First-principles data

* hexagonal CaPd2 (P6_3/mmc): r²SCAN interband imaginary permittivity ε″ at 0.5 eV 26, interband imaginary permittivity ε″ at 0.75 eV 41, interband imaginary permittivity ε″ at 1 eV 51, interband imaginary permittivity ε″ at 1.25 eV 35, interband imaginary permittivity ε″ at 1.5 eV 24, interband imaginary permittivity ε″ at 2 eV 15
* Mg5Se2Te3 (I-4m2): HISS bulk modulus B 43 GPa
* tetragonal In3Pt12Zn (P4/mmm): r²SCAN EFG Vzz (Zn) -0.15 ×10²¹ V/m², asymmetry parameter η of the Zn EFG tensor 0.00, size of the Zn NMR quadrupolar coupling CQ 0.450 MHz, highest zero-field quadrupole resonance frequency of the Zn nuclei 0.135 MHz
* rhombohedral Cu17Pu2 (R-3m): r²SCAN atomic volume 13.6 Å3/atom
* ScAsS3 (Pnma): r2SCAN+rVV10 elastic constant C11 55.1 GPa, elastic constant C12 29.2 GPa, elastic constant C13 18.1 GPa, elastic constant C22 111 GPa, elastic constant C23 13.4 GPa, elastic constant C33 27.7 GPa
* rhombohedral Al6BP6Sb (R3m): PET-OMAD-S (machine-learned potential) frequency of the lowest Γ-point optical mode (negative values denote imaginary frequencies) 41.33 1/cm
* monoclinic Mn4O13Sr7 (P2_1/c): r2SCAN+U convex hull distance ΔE_hull 25 meV per atom, calculated density 5.11 g cm⁻³
* monoclinic RhS4Sb (C2/m): r2SCAN+rVV10 CBM effective mass 2.50 mₑ
* Cs2SrMgSb2 (Ibam): r2SCAN+rVV10 EFG Vzz (Sb) -10.5 ×10²¹ V/m², asymmetry parameter η of the Sb EFG tensor 0.71, size of the Sb NMR quadrupolar coupling CQ 138 MHz, highest zero-field quadrupole resonance frequency of the Sb nuclei 38.4 MHz
* Sr3AtO7 (Cm): r²SCAN net spin moment 0.09 Bohr magnetons per atom
* orthorhombic Ag3Cu2Mn3 (Immm): GGA-PBEsol formation energy per atom 0.30 eV/atom
* monoclinic CrRh (C2/m): r²SCAN net spin moment 0.00 Bohr magnetons per atom
* tetragonal Cu2GaZn3 (P-4m2): HSE calculated E_gap 0.00 eV
* tetragonal TaW7 (P-4m2): r²SCAN density of states N(E) averaged over approximately EF ± 0.4 eV 0.476 states/eV per atom
* cubic Pt7Zr (Fm-3m), under uniaxial strain of +3% in the [111] direction, other dimensions fixed: MACE-MPA-0 (machine-learned potential) ΔE vs. the undeformed cell 14.92 meV per atom, axial stress under uniaxial loading (tensile positive) 9.523 GPa
* gamma-indium monoselenide (R3m), P_Se, 3a position (0, 0, 0.28), optimal growth conditions for forming this defect: r2SCAN+rVV10 with HSE06 band edges formation energy with the Fermi level at midgap 0.95 eV
* AgMgIrF6 (P-31c): r²SCAN bulk modulus B 51.0 GPa
* MgHg2Se2Te (Imm2): HSE calculated E_gap 0.84 eV
* monoclinic Br12Cu5Li (C2/m): r2SCAN+rVV10 EFG Vzz (Li) 0.145 ×10²¹ V/m², asymmetry parameter η of the Li EFG tensor 0.01, size of the Li NMR quadrupolar coupling CQ 0.140 MHz, highest zero-field quadrupole resonance frequency of the Li nuclei 0.070 MHz
* monoclinic NiSnZr2 (P2_1/m): MACE-MPA-0 (machine-learned potential) (remark: without LO-TO splitting) top zone-centre optical mode 180 1/cm
* Li3VSe4 (P-43m): PET-OMat-S (machine-learned potential) frequency of the lowest Γ-point optical mode (negative values denote imaginary frequencies) 43.09 1/cm, average κL at 300 K 0.954 W/m·K, directionally averaged lattice thermal conductivity at 300 K without isotope scattering 0.963 W/m·K
* monoclinic CuO8Pb2Pu (C2/m): r²SCAN valence-band separation Ev1 − Ev2 within the VBM spin channel 0.08 eV
* Fe2TcAl (Fm-3m): r²SCAN formation energy per atom -0.11 eV/atom
* A15 niobium-germanium (Pm-3n): HSE06+D3 formation energy per atom -0.45 eV/atom
* GaAlSb2 (R3m), C on Sb's site, site 3a at 0 0 0.12, in the growth that favours it most: r2SCAN+rVV10 with HSE06 band edges formation energy with the Fermi level at midgap 1.60 eV
* hexagonal AsNdPd (P6_3/mmc): r2SCAN with spin–orbit coupling (remark: The undoped crystal's own electrons and holes change the coefficient by 10 μV/K or more up to 10²⁰ per cm³ at 300 K, up to 10²¹ at 600 K and up to 10²¹ at 900 K, and the second set's often at heavier doping and lower temperature too. Those values, of which some even have their sign reversed, hang on the overlap, and on giving electrons and holes the same relaxation time. r2SCAN can close a real gap. In the DFT code and without spin-orbit coupling, HSE06 gives these bands no gap) undoped conductivity σ divided by scattering time τ at 300 K 78 ×10¹⁸ per Ω m s, undoped conductivity σ divided by scattering time τ at 600 K 83 ×10¹⁸ per Ω m s, undoped conductivity σ divided by scattering time τ at 900 K 90 ×10¹⁸ per Ω m s
* monoclinic O5PuSrZn (C2/c): r²SCAN hole mass along the b-axis 16 mₑ, valence-band hole effective mass at an angle of 17° to a 26 mₑ
* Rb2NaInI4 (P2/m), -1.5% biaxial strain in the (100) plane: GGA-PBEsol frequency of the lowest Γ-point optical mode (negative values denote imaginary frequencies) 22.80 1/cm, one-third of the trace of the high-frequency dielectric tensor 3.804, zero-frequency electronic refractive index (directional average) 1.950
* tetragonal Nb2NiRh (P4/mmm): r²SCAN modulus of elasticity in shear 65.7 GPa, Young modulus 179 GPa, Poisson's ratio 0.36, calculated density 9.72 g cm⁻³, bulk modulus B 219 GPa, A^U 3.7
* trigonal AlGaNSb (P3m1): HSE atomic volume 17.7 Å3/atom
* orthorhombic Ru6V5Zn (Immm): r²SCAN DOS at the Fermi level 0.72 per eV per atom
* MoReSi2 (P21), (102) surface: r²SCAN E_surf 2.48 J/m2